Computed values

Crystal  Space group  System  Functional  Remark  Result
LiNb6Cl19  Pmma  Li vacancy  r2SCAN+rVV10 with HSE06 band edges  -  acceptor level (−1/0) above Ev 0.25 eV; acceptor level (−1/0) below Ec 1.43 eV
Zr3Y4O12  #2  vacancy on the O sublattice (VO), Wyckoff site 2i, x = 0.17, y = 0.43, z = 0.57  r2SCAN with HSE06 band edges  further charges may be stable  double donor level (+1/+2) above Ev 3.85 eV; double donor level (+1/+2) below Ec 1.98 eV; donor level (0/+1) above Ev 4.24 eV; donor level (0/+1) below Ec 1.59 eV; acceptor level (−1/0) above Ev 5.07 eV; acceptor level (−1/0) below Ec 0.76 eV
ZnHg2Te3  #9  La replacing Hg (LaHg), Wyckoff site 4a, x = 0, y = 0.08, z = 0  DD-RSH-CAM  -  donor level (0/+1) above Ev 0.89 eV; donor level (0/+1) below Ec 0.00 eV
K6Si2O7  #14  vacancy on the Si sublattice (VSi)  r2SCAN with HSE06 band edges  -  double acceptor level (−2/−1) above Ev 3.39 eV; double acceptor level (−2/−1) below Ec 1.86 eV; triple acceptor level (−3/−2) above Ev 4.31 eV; triple acceptor level (−3/−2) below Ec 0.95 eV; transition level (−4/−3) above Ev 4.81 eV; transition level (−4/−3) below Ec 0.45 eV
ZnP2S6  C2/c  N on S's site, site 8f at 0.15 0.44 0.58  r2SCAN with HSE06 band edges  further charges may be stable  acceptor level (−1/0) above Ev 0.80 eV; acceptor level (−1/0) below Ec 2.24 eV
Au2ZnF8  #14  Zn antisite on the Au site (ZnAu)  DD-RSH-CAM  further charges may be stable  acceptor level (−1/0) above Ev 3.28 eV; acceptor level (−1/0) below Ec 3.84 eV
chalcopyrite copper gallium sulfide  -  vacancy on the S sublattice (VS)  HSE  -  acceptor level (−1/0) above Ev 1.78 eV; acceptor level (−1/0) below Ec 0.37 eV; double acceptor level (−2/−1) above Ev 1.91 eV; double acceptor level (−2/−1) below Ec 0.24 eV
C12H12CdCl2N2O2  #2  vacancy on the N sublattice (VN)  r2SCAN+rVV10 with HSE06 band edges  -  donor level (0/+1) above Ev 1.81 eV; donor level (0/+1) below Ec 1.84 eV
monoclinic hafnia  -  N-F pair (NO–FO)  r²SCAN  -  transition level (+3/+5) above Ev 0.23 eV; transition level (0/+3) above Ev 0.71 eV
NbAg3S4  #215  W replacing Nb (WNb)  HSE  -  donor level (0/+1) above Ev 1.19 eV; donor level (0/+1) below Ec 1.37 eV; acceptor level (−1/0) above Ev 2.45 eV; acceptor level (−1/0) below Ec 0.10 eV
MgCd2S3  Imm2  interstitial H  DD-RSH-CAM  -  transition level (−1/+1) above Ev 2.81 eV; transition level (−1/+1) below Ec 0.69 eV
CuYS2  #62  Cu antisite on the Y site (CuY)  HSE  further charges may be stable  double acceptor level (−2/−1) above Ev 0.71 eV; double acceptor level (−2/−1) below Ec 1.95 eV
FrScSe2O8  #147  vacancy on the O sublattice (VO), Wyckoff position 2d (1/3, 2/3, 0.13)  r2SCAN with HSE06 band edges  further charges may be stable  double donor level (+1/+2) above Ev 1.02 eV; double donor level (+1/+2) below Ec 5.20 eV; donor level (0/+1) above Ev 1.49 eV; donor level (0/+1) below Ec 4.72 eV
TaCsB2O6  #31  Cs interstitial (Cs_i)  r2SCAN with HSE06 band edges  further charges may be stable  donor level (0/+1) above Ev 4.48 eV; donor level (0/+1) below Ec 0.45 eV
VCa2O4Cl  #57  Ca antisite on the vanadium site (Ca_V)  HSE  -  triple donor level (+2/+3) above Ev 1.16 eV; triple donor level (+2/+3) below Ec 3.77 eV; double donor level (+1/+2) above Ev 1.45 eV; double donor level (+1/+2) below Ec 3.48 eV; donor level (0/+1) above Ev 1.87 eV; donor level (0/+1) below Ec 3.06 eV
BABF  #190  vanadium replacing Al  DD-RSH-CAM  -  double acceptor level (−2/−1) above Ev 10.58 eV
trigonal Se  P3121  Se vacancy  DD-RSH-CAM  From another starting structure this defect rearranged the whole cell, so a lower form exists, its energies are upper limits, and its levels may be wrong  double donor level (+1/+2) above Ev 0.09 eV; double donor level (+1/+2) below Ec 1.53 eV; double acceptor level (−2/−1) above Ev 1.29 eV; double acceptor level (−2/−1) below Ec 0.33 eV
rhombohedral lithium niobate  #161  Ru replacing Nb (RuNb)  r2SCAN with HSE06 band edges  -  donor level (0/+1) above Ev 1.71 eV; donor level (0/+1) below Ec 3.32 eV; acceptor level (−1/0) above Ev 3.19 eV; acceptor level (−1/0) below Ec 1.84 eV
rutile tin dioxide  #136  P replacing O (PO)  DD-RSH-CAM  further charges may be stable  transition level (+1/+3) above Ev 3.34 eV; transition level (+1/+3) below Ec 0.81 eV; donor level (0/+1) above Ev 3.73 eV; donor level (0/+1) below Ec 0.41 eV; acceptor level (−1/0) above Ev 4.03 eV; acceptor level (−1/0) below Ec 0.11 eV
3R-MoTe2  R3m  interstitial H  r2SCAN+rVV10 with HSE06 band edges  further charges may be stable  donor level (0/+1) above Ev 1.21 eV; donor level (0/+1) below Ec 0.03 eV
ordered Cd0.875Zn0.125Te  #216  In replacing Cd (InCd), Wyckoff site 4a, x = 0, y = 0, z = 0  r2SCAN+rVV10 with HSE06 band edges  further charges may be stable  donor level (0/+1) above Ev 1.59 eV; donor level (0/+1) below Ec 0.01 eV
WYN3  #15  N interstitial (N_i)  HSE  further charges may be stable  transition level (+1/+3) above Ev 0.99 eV; transition level (+1/+3) below Ec 2.39 eV; donor level (0/+1) above Ev 1.59 eV; donor level (0/+1) below Ec 1.79 eV; acceptor level (−1/0) above Ev 1.84 eV; acceptor level (−1/0) below Ec 1.54 eV
rutile titanium dioxide  -  Sc replacing Ti (ScTi)  HSE  -  transition level (−1/+1) above Ev 0.31 eV; transition level (−1/+1) below Ec 3.09 eV
argyrodite-type TaAg7S6  #7  Fe replacing Ta (FeTa)  HSE  -  acceptor level (−1/0) above Ev 0.25 eV; acceptor level (−1/0) below Ec 1.44 eV; double acceptor level (−2/−1) above Ev 0.72 eV; double acceptor level (−2/−1) below Ec 0.97 eV
Al7BN8  #8  vacancy on the N sublattice (VN), Wyckoff site 2a, x = 0.42, y = 0, z = 0.67  HSE  -  acceptor level (−1/0) above Ev 4.42 eV; acceptor level (−1/0) below Ec 0.64 eV
4H-silicon carbide  -  C interstitial (C_i)  HSE  -  double acceptor level (−2/−1) above Ev 2.78 eV; double acceptor level (−2/−1) below Ec 0.36 eV
bismoclite (bismuth chloride oxide)  -  Pb replacing Bi (PbBi)  r2SCAN+rVV10 with HSE06 band edges  -  donor level (0/+1) above Ev 0.79 eV; donor level (0/+1) below Ec 2.79 eV; acceptor level (−1/0) above Ev 0.93 eV; acceptor level (−1/0) below Ec 2.65 eV
monoclinic zinc tungstate  -  Sm replacing Zn (SmZn)  HSE  further charges may be stable; 4f levels left out  donor level (0/+1) above Ev 4.01 eV; donor level (0/+1) below Ec 0.38 eV
Al2Ga2As2O9  #55  Si replacing Ga (SiGa)  HSE  -  donor level (0/+1) above Ev 3.95 eV; donor level (0/+1) below Ec 1.05 eV; acceptor level (−1/0) above Ev 3.97 eV; acceptor level (−1/0) below Ec 1.03 eV
ordered Sc0.125Al0.875N  #8  N interstitial (N_i)  r2SCAN with HSE06 band edges  -  acceptor level (−1/0) above Ev 3.02 eV; acceptor level (−1/0) below Ec 2.33 eV; transition level (−3/−1) above Ev 4.75 eV; transition level (−3/−1) below Ec 0.60 eV
ordered Ga1.5Al0.5O3  #148  vacancy on the Al sublattice (VAl)  r2SCAN with HSE06 band edges  -  triple acceptor level (−3/−2) above Ev 2.57 eV; triple acceptor level (−3/−2) below Ec 2.70 eV
BeZnTe2  #31  interstitial H atom (H_i)  DD-RSH-CAM  -  transition level (−1/+1) above Ev 0.60 eV; transition level (−1/+1) below Ec 2.27 eV